Simulation summary

| compound | space group | system | functional | result |
|---|---|---|---|---|
| Al₂BiAs | I-42d | - | r²SCAN and r²SCAN+rVV10 | static k value 13.0 |
| Ti₅W₂ | I4/mmm | - | DFT-r2SCAN | theoretical band gap Eg 0.00 eV |
| Y₄HfCo₅ | P4/mmm | - | DFT-r2SCAN | magnetic moment 0.00 μB per atom |
| LiMnBO3 | P-6 | - | r²SCAN+U | energy above the convex hull 0.0 meV atom⁻¹; crystallographic density Dx 3.32 g/cm^3 |
| CaCrFeC₂ | I-4m2 | - | DFT-r2SCAN | minimum Cr–C interatomic distance 1.95 Å; minimum Fe–C interatomic distance 1.95 Å; minimum Ca–C interatomic distance 2.99 Å |
| 14H-SiC | P3m1 | - | DFT-r2SCAN | 3p orbital population per Si atom (occupied states) 2.0; 2p orbital population per C atom (occupied states) 3.8; centre of gravity of the occupied C 2p states with respect to the top of the valence band -3.66 eV |
| TlMnSeF₂ | P4/mmm | - | DFT-r2SCAN | unsigned on-site spin magnetic moment (Mn, w/ SOC) 4.00 μB |
| α-quartz SiO2 | P3221 | C on Si's site next to P on Si's site | PBE0 | association energy for (C_Si-P_Si)¹⁺ formed from C_Si⁰ + P_Si¹⁺ (> 0 is attractive) 0.40 eV |
| InGaS₂Se | Cm | +1.5% biaxial strain in the (001) plane | DFT-HSE06 | lowest zone-centre optic mode frequency (negative when imaginary) 38.41 1/cm |
| KCuPdF6 | P2 | - | DFT-r2SCAN | energy separation to the next valence band of the same spin 0.27 eV |
| SnSiO₄ | I-4 | at 5 GPa | DFT-r2SCAN | cell length a 4.411 Å; lattice parameter c 8.493 Å; crystallographic density Dx 4.237 g/cm^3; mean nearest-neighbour distance 1.676 Å; shortest bond length from Sn to its first coordination sphere 1.940 Å; first-shell Sn bond distance (max.) 1.940 Å |
| YAgS₂ | C2/m | - | DFT (LDA) | hole eff. mass (directional harmonic avg.) 0.414 mₑ |